Computed values

Compound, Space group, measured, Functional, B_0 [GPa]
CaNiSi, "P4/nmm, #129", -, r²SCAN, 68
Hf5NbRh4, "P4/mmm, #123", -, r²SCAN, 175
Sb2O5, "C2/c, #15", -, r²SCAN, 151
antiperovskite Co3ZnN, -, -, r²SCAN, 218
Na2UO4, Pbca, -, r²SCAN, 59
NbAgCu4, "F-43m, #216", -, HSE06, 149
ErTl3, "Pm-3m, #221", -, r²SCAN, 56
La3Pd2Zn2Si4, "Immm, #71", -, r²SCAN, 96
Fe2Rh5Ir, "I4/mmm, #139", -, r²SCAN, 255
Ta3Fe2Au, P4/mmm, -, GGA-PBEsol, 235
Ti2V3Mo, R-3m, -, r²SCAN, 171
ordered KZn0.5Cd0.5As, "P-4m2, #115", -, PET-OMat-S (machine-learned potential), 24
BaCa2GaO4F, "I4/mcm, #140", -, SevenNet-l3i5+D3(BJ) (machine-learned potential), 99
ordered Sn0.5Ge0.5Si2N4, "I-4, #82", -, GFN1-xTB (tight binding), 163
Sr19Ga9N9, "C2/m, #12", -, r2SCAN+rVV10, 36
Ba3Nb4O12, "Im-3m, #229", -, r²SCAN, 192
cubic CdF2, -, "bulk modulus 105.4 GPa (fluorite, 295 K, adiabatic, ultrasonic pulse)", "PET-OMAD, Reuss's bound at 300 K, on a structure that the potential relaxed and DFT didn't", 100
CaW2B6, "Immm, #71", -, GGA-PBEsol, 238
Pb4HgS3Se2, "I4/mmm, #139", -, GGA-PBEsol, 51
Nb4SeS3, P-6m2, -, r²SCAN, 180
Ca2Pt7Al12, "P-6, #174", -, r²SCAN, 129
Th2In, "I4/mcm, #140", -, r²SCAN, 68
Ta4FeSi, P4/mcc, -, r²SCAN, 219
BaIrAl2, Cmcm, -, r²SCAN, 64